Bi2Ti4O11 (space group C2/c), interstitial Ti by DD-RSH-CAM => (+3/+4) transition level above the valence band 3.74 eV, (+3/+4) transition level below the conduction band 0.71 eV
Au4Zn3 (space group R-3m) by r²SCAN => bare intraband plasma frequency ħω_p 8.23 eV, smallest principal Drude plasma energy ħω_p 7.58 eV, Q_LSP (−ε′/ε″) at 633 nm 3.1, solar-weighted absorptance of an optically thick sample 15 %, T_lum (film thickness 10 nm) 37 %, hyperbolic bandwidth 0.00 eV
KSn4(PO4)3 (space group R3c), at 300 K by r²SCAN => 100 × F_cubic/F_harmonic at classical thermal displacements 14
Al4SnO7 (space group Pmn21, no. 31), interstitial aluminum by DD-RSH-CAM (remark: further charges may be stable) => (+2/+3) triple donor level above the valence band 2.22 eV, (+2/+3) triple donor level below the conduction band 4.00 eV, (+1/+2) double donor level above the valence band 3.30 eV, (+1/+2) double donor level below the conduction band 2.92 eV